{"compound": "RuScSi2", "space_group": "No. 62", "method": "r²SCAN", "volume of the unit cell [Å³]": 246.9, "number of formula units Z": 4}
{"compound": "As3Ga2In", "space_group": "No. 21", "method": "GGA-PBEsol", "conventional cell volume [Å³]": 586.1, "number of atoms in the cell": 24, "volume per atom [Å³]": 24.42}
{"compound": "Ta3NbC4", "space_group": "Cmmm", "method": "GGA-PBEsol", "cell volume [Å³]": 175.6, "number of formula units Z": 2}
{"compound": "Zr2V3Mn", "space_group": "R-3m", "method": "r2SCAN+rVV10", "volume of the unit cell (hexagonal axes, 18 atoms) [Å³]": 282.9}
{"compound": "CoFe6Ni2Y3", "space_group": "No. 166", "method": "r²SCAN", "cell volume V (hexagonal axes) [Å³]": 554.0, "number of atoms in the cell": 36}
{"compound": "LuO4V", "space_group": "No. 125", "method": "r²SCAN", "unit cell volume [Å³]": 134.2, "number of atoms in the cell": 12, "volume per atom [Å³]": 11.18}
{"compound": "AsCdNU", "space_group": "No. 166", "method": "r²SCAN", "remark": "doubtful", "volume of the conventional unit cell (hexagonal axes, 24 atoms) [Å³]": 467.6}
{"compound": "MgSnO2", "space_group": "Pm", "method": "r2SCAN+D3(BJ)", "unit cell volume (12 atoms) [Å³]": 203.5}